DFT results

Task: estimate the r2SCAN result for Sr2TiO(PO4)2 in Cc.
Answer: stiffness matrix element C11 202 GPa, stiffness matrix element C12 60.8 GPa, stiffness matrix element C13 77.0 GPa, stiffness matrix element C22 233 GPa, stiffness matrix element C23 65.6 GPa and stiffness matrix element C33 135 GPa

Q: What does r2SCAN+U+rVV10 give for monoclinic CsV2Cl8 in C2/m?
A: The site-resolved magnetic moment (V) is 1.32 μB.

Task: estimate the r2SCAN result for monoclinic Co3Ag4Cu in P2/m (+1.5% biaxial strain in the (001) plane).
Answer: density of electronic states g(E) within roughly 0.2 eV on either side of the Fermi level 0.519 states/eV per atom, spin polarization near the Fermi level -50.18 % and largest atomic spin magnetic moment 2.048 μB

Task: estimate the r2SCAN result for tetragonal Ag8Al in I4/mmm.
Answer: computed band-gap energy 0.00 eV

Task: estimate the r2SCAN result for filled skutterudite ThFe4P12.
Answer: cv at 298 K 0.420 J g⁻¹ K⁻¹

Task: estimate the r2SCAN+U result for tetragonal MgInVO4 in P41.
Answer: incompressibility 160 GPa

Q: What does HSE06+SOC give for electrons in the conduction band of monoclinic BiScS3 in P21/m?
A: The S at carrier concentration 1e+18 cm⁻³ and T = 600 K is -601 uV/K, the S at carrier concentration 1e+19 cm⁻³ and T = 600 K is -403 uV/K, the S at carrier concentration 1e+20 cm⁻³ and T = 600 K is -210 uV/K and the S at carrier concentration 1e+21 cm⁻³ and T = 600 K is -38 uV/K.

Task: estimate the r2SCAN+rVV10 result for monoclinic NaTlCdTe2 in C2/m.
Answer: energy above hull (E_hull) 18 meV per atom, atomisation energy per atom 2.60 eV per atom, density 6.00 g/cm³ and formation enthalpy with spin-orbit coupling -0.604 eV per atom

Task: estimate the r2SCAN result for the (103) surface of SmRuSi in P4/nmm (ending in Si (out of RuSi) over Sm, Ru (out of RuSi) and RuSi).
Answer: surface energy σ 1.29 J/m^2

Q: What does r2SCAN give for tetragonal TaW6Mo in P4/mmm?
A: The unscreened plasma frequency is 6.07 eV, the square root of the mean-square Fermi velocity is 8.32 ×10⁵ m/s, the interconnect figure of merit ρλ is 12.7 ×10⁻¹⁶ Ω m², the lowest Drude plasma frequency is 6.06 eV, the maximum plasma frequency is 6.09 eV and the ρλ product along the best axis is 12.2 ×10⁻¹⁶ Ω m².

Task: estimate the r2SCAN result for orthorhombic Nb3AlC in Cmcm.
Answer: average interband ε₂ between 800 and 2500 nm 34

Q: What does r2SCAN give for orthorhombic Y4IrSn3 in Pmm2?
A: The σ_abs/V for a small spherical nanoparticle in water at λ = 400–700 nm is 18 μm²/μm³ and the σ_abs/V for a small spherical nanoparticle in water at λ = 700–1350 nm is 6.8 μm²/μm³.

Task: estimate the r2SCAN+U result for Ba2Ce2O5 in C2/m.
Answer: energy above hull (E_hull) 35 meV per atom and density 6.10 g/cm³

Task: estimate the r2SCAN result for monoclinic Sm2OS2 in P21/c (at 600 K).
Answer: lattice heat conductivity 1.9 W/(m K), lattice contribution to thermal conductivity in the isotopically pure limit 1.9 W/(m K), lattice thermal conductivity κL for 100 nm grains 1.5 W/(m K), phonon thermal diffusivity 0.96 mm²/s, isochoric heat capacity per unit volume 1.95 MJ/(m³ K) and anharmonic phonon linewidth as a percentage of phonon frequency (weighted by heat capacity) 3.4

Q: What does HSE06+SOC give for trigonal WSeS in P-3m1?
A: The intrinsic conductivity per unit relaxation time (σ/τ) at T = 600 K is 0.00077 ×10¹⁸ per Ω m s and the intrinsic conductivity per unit relaxation time (σ/τ) at T = 900 K is 0.026 ×10¹⁸ per Ω m s.

Q: What does r2SCAN+rVV10 give for the (110) surface of δ-GeS2 in I41/acd (ending in half a plane of S over GeS, from the bulk band edges)?
A: The surface EA is 4.17 eV.